| Compound | Symmetry | Theory | Plasma frequency [eV] | Square root of the mean-square Fermi velocity [×10⁵ m/s] | Resistivity–mean free path product (ρλ) [×10⁻¹⁶ Ω m²] | Smallest intraband plasma frequency [eV] | Maximum plasma energy ħω_p [eV] | Resistivity scaling figure of merit ρλ for the best axis [×10⁻¹⁶ Ω m²] |
|---|---|---|---|---|---|---|---|---|
| Y2Ir7B3 | P6/mmm | r²SCAN | 2.87 | 3.12 | 19.9 | 2.83 | 2.93 | 17.9 |